intermetallic FeCu3PtPd4 (space group Fmm2) by EAM (force field) → unit cell volume 483.0 Å³, number of formula units Z 4, volume per atom 13.42 Å³
Ga1 Na1 S1 Se1 (space group R3m) by PBE+D3(BJ) → unit cell volume (hexagonal axes) 282.3 Å³, number of formula units Z 3
intermetallic Rh5NiIn6 (space group P2/m) by r2SCAN → unit cell volume 195.4 Å³, number of atoms in the cell 12
Cu3Au-type Ni3Mn by PBEsol → unit cell volume 43.04 Å³, number of formula units Z 1
zinc manganese sulfide (ZnMnS2) (space group Pna21) by r²SCAN+rVV10 → unit cell volume 324.2 Å³, number of atoms in the cell 16
niobium palladium germanide (NbPdGe) (space group I4/mmm) by HSE06 → unit cell volume 190.1 Å³, number of formula units Z 4
VTaC2 (space group R-3m) by PBE → unit cell volume (hexagonal axes, 12 atoms) 122.6 Å³
ordered Ta0.75Nb0.25Se2 (space group R3m) by rev-vdW-DF2 → unit cell volume (hexagonal axes) 791.2 Å³, number of atoms in the cell 36
intermetallic FeNi (space group Pm-3m) by r2SCAN → unit cell volume 22.97 Å³, number of formula units Z 1
grattarolaite (Fe3O3(PO4)) (space group R3m) by r²SCAN+U → unit cell volume (hexagonal axes) 383.8 Å³, number of formula units Z 3, volume per atom 11.63 Å³
strontium silver tin sulfide (SrAg2SnS4) (space group I222) by PBEsol → unit cell volume (Z = 2) 368.8 Å³
L12 ScPd3 by PBEsol → unit cell volume (4 atoms) 61.35 Å³